orthorhombic La7Te (space group Cmcm)
functional: r2SCAN meta-GGA
computed Eg^SOC: 0.00 eV

HfZr2IrCu2Al3 (space group Amm2)
functional: r2SCAN meta-GGA
computed Eg^SOC: 0.00 eV

orthorhombic EuRhIr (space group Imma)
functional: r2SCAN meta-GGA
computed Eg^SOC: 0.00 eV

trigonal PtRh2Te6 (space group P-31m)
functional: HSE06 hybrid DFT
computed Eg^SOC: 0.00 eV

hexagonal YAgPb (space group P-62m)
functional: HSE06 hybrid DFT
computed Eg^SOC: 0.00 eV

Sn3As2Te6 (space group P-3)
functional: HSE06 hybrid DFT
computed Eg^SOC: 0.00 eV

rhombohedral Au2SnTe2 (space group R-3m)
functional: HSE06 hybrid DFT
computed Eg^SOC: 0.00 eV

monoclinic La6Ge2Te3S (space group C2/m)
functional: HSE06 hybrid DFT
computed Eg^SOC: 0.00 eV

tetragonal PtGaCrO6 (space group P42nm)
functional: r2SCAN meta-GGA
computed Eg^SOC: 0.00 eV

Nb2Ni3Ir3 (space group Pmmm)
functional: r2SCAN meta-GGA
computed Eg^SOC: 0.00 eV

tetragonal V2Pt9In (space group P4/mmm)
functional: r2SCAN meta-GGA
computed Eg^SOC: 0.00 eV

tetragonal Cs2TlAg2Br7 (space group I4/mmm)
functional: HSE06 hybrid DFT
computed Eg^SOC: 0.00 eV